r²SCAN gives Ca3Cu2Zn2As4 (P-3m1) a root-mean-square displacement of Ca along one axis at 298 K of 0.095 Å, a root-mean-square displacement of Cu along one axis at 298 K of 0.097 Å, a root-mean-square displacement of Zn along one axis at 298 K of 0.105 Å and a root-mean-square displacement of As along one axis at 298 K of 0.087 Å.
r2SCAN+rVV10 gives chalcopyrite cadmium tin phosphide a root-mean-square displacement of Cd along one axis at 298 K of 0.120 Å, a root-mean-square displacement of Sn along one axis at 298 K of 0.096 Å and a root-mean-square displacement of P along one axis at 298 K of 0.099 Å.
r²SCAN predicts that tetragonal V3S (No. 121) has a root-mean-square displacement of V along one axis at 298 K of 0.064 Å and a root-mean-square displacement of S along one axis at 298 K of 0.069 Å.
r2SCAN+U+rVV10 predicts that hexagonal Mo2Rb3Cl9 (No. 194) has a root-mean-square displacement of Rb along one axis at 298 K of 0.181 Å, a root-mean-square displacement of Mo along one axis at 298 K of 0.129 Å and a root-mean-square displacement of Cl along one axis at 298 K of 0.164 Å.